DFT results

[r2SCAN shifted to the HSE06 gap] Li4Dy3YS8 (R-3m) (remark: 4f levels left out): onset of direct absorption at 1 per μm = 3.84 eV, calculated onset above band gap = 0.99 eV, onset of direct absorption at 10 per μm = 3.90 eV, direct absorption at 589 nm = 0.00 per μm, efficiency of an ideal solar cell 0.5 μm thick by direct absorption = 0.2 %
[r2SCAN shifted to the HSE06 gap] perovskite LuGaO3: onset of direct absorption at 1 per μm = 5.78 eV, calculated onset above band gap = 0.04 eV, onset of direct absorption at 10 per μm = 6.39 eV, direct absorption at 589 nm = 0.00 per μm, efficiency of an ideal solar cell 0.5 μm thick by direct absorption = 0.0 %
[r2SCAN+U shifted to the HSE06 gap] Mn3Ti3Sn2O16 (Cm): onset of direct absorption at 1 per μm = 3.58 eV, calculated onset above band gap = 0.22 eV, onset of direct absorption at 10 per μm = 4.03 eV, direct absorption at 589 nm = 0.00 per μm, efficiency of an ideal solar cell 0.5 μm thick by direct absorption = 1.0 %
[r2SCAN+rVV10 shifted to the HSE06 gap] C10H4I2 (P21/c): onset of direct absorption at 1 per μm = 3.39 eV, calculated onset above band gap = 0.01 eV, onset of direct absorption at 10 per μm = 3.43 eV, direct absorption at 589 nm = 0.00 per μm, efficiency of an ideal solar cell 0.5 μm thick by direct absorption = 1.7 %
[r2SCAN shifted to the HSE06 gap] potassium gallium aluminum fluoride K2GaAlF6 (R-3): onset of direct absorption at 1 per μm = 5.74 eV, calculated onset above band gap = 0.13 eV, onset of direct absorption at 10 per μm = 5.90 eV, direct absorption at 589 nm = 0.00 per μm, efficiency of an ideal solar cell 0.5 μm thick by direct absorption = 0.0 %
[r2SCAN shifted to the HSE06 gap] silver tantalum oxide AgTaO3 (P4/mbm): onset of direct absorption at 1 per μm = 3.20 eV, calculated onset above band gap = 0.02 eV, onset of direct absorption at 10 per μm = 3.66 eV, direct absorption at 589 nm = 0.00 per μm, efficiency of an ideal solar cell 0.5 μm thick by direct absorption = 2.7 %
[r2SCAN+rVV10 shifted to the HSE06 gap] Br2 Cd1 Cl2 Ga2 (C2/m): onset of direct absorption at 1 per μm = 3.54 eV, calculated onset above band gap = 0.26 eV, onset of direct absorption at 10 per μm = 3.84 eV, direct absorption at 589 nm = 0.00 per μm, efficiency of an ideal solar cell 0.5 μm thick by direct absorption = 1.3 %
[r2SCAN+rVV10 shifted to the HSE06 gap] neptunium bromide NpBr3 (Cmcm): onset of direct absorption at 1 per μm = 3.07 eV, calculated onset above band gap = 0.06 eV, onset of direct absorption at 10 per μm = 3.13 eV, direct absorption at 589 nm = 0.00 per μm, efficiency of an ideal solar cell 0.5 μm thick by direct absorption = 3.7 %